Simulation summary

r2SCAN predicts that monoclinic Ti$_{3}$Fe$_{5}$P$_{4}$ (space group Pm) has an energy above the convex hull of 27 meV/atom, an E$_{coh}$ of 5.05 eV atom⁻¹, an electronic DOS g(E$_{F}$) of 0.42 per eV per atom, a γ$_{band}$ of 12.0 mJ/(mol K²) and a ρ of 6.22 g/cm^3.
r2SCAN+U gives W3O6(P2O7) (space group P21/m) an energy above the convex hull of 11 meV/atom, an electronic DOS g(E$_{F}$) of 0.02 per eV per atom, a γ$_{band}$ of 0.9 mJ/(mol K²), a ρ of 5.44 g/cm^3 and a N(E$_{F}$) including spin-orbit coupling of 0.04 per eV per atom.
r2SCAN gives cubic ScNi$_{4}$Bi (space group F$\bar{4}$3m) an energy above the convex hull of 144 meV/atom, an E$_{coh}$ of 4.36 eV atom⁻¹, an electronic DOS g(E$_{F}$) of 1.01 per eV per atom, a γ$_{band}$ of 14.28 mJ/(mol K²), a ρ of 9.67 g/cm^3 and a formation energy with SOC of -0.177 eV atom⁻¹.
r2SCAN+rVV10 predicts that Ag2SbTeSe2 (space group Cmc21) has an energy above the convex hull of 145 meV/atom, an E$_{coh}$ of 2.87 eV atom⁻¹, an electronic DOS g(E$_{F}$) of 0.45 per eV per atom, a γ$_{band}$ of 6.36 mJ/(mol K²), a ρ of 5.79 g/cm^3 and a formation energy with SOC of -0.029 eV atom⁻¹.
r2SCAN+rVV10 gives monoclinic CsRhNpS$_{3}$ (space group P2$_{1}$/m) an energy above the convex hull of 75 meV/atom, an E$_{coh}$ of 4.86 eV atom⁻¹, an electronic DOS g(E$_{F}$) of 0.45 per eV per atom, a γ$_{band}$ of 6.36 mJ/(mol K²), a ρ of 5.70 g/cm^3 and a formation energy with SOC of -1.392 eV atom⁻¹.
r2SCAN predicts that tetragonal FeCuP (space group P4/nmm) has an energy above the convex hull of 114 meV/atom, an E$_{coh}$ of 4.17 eV atom⁻¹, an electronic DOS g(E$_{F}$) of 0.20 per eV per atom, a γ$_{band}$ of 1.38 mJ/(mol K²) and a ρ of 6.92 g/cm^3.
r2SCAN gives Ca2Rh2GeSi (space group P4mm) an energy above the convex hull of 48 meV/atom, an E$_{coh}$ of 4.79 eV atom⁻¹, an electronic DOS g(E$_{F}$) of 0.46 per eV per atom, a γ$_{band}$ of 6.60 mJ/(mol K²) and a ρ of 5.39 g/cm^3.
r2SCAN+rVV10 predicts that orthorhombic BaPdBiSb (space group Cmcm) has an energy above the convex hull of 17 meV/atom, an E$_{coh}$ of 3.84 eV atom⁻¹, an electronic DOS g(E$_{F}$) of 0.31 per eV per atom, a γ$_{band}$ of 2.92 mJ/(mol K²), a ρ of 8.17 g/cm^3 and a formation energy with SOC of -0.822 eV atom⁻¹.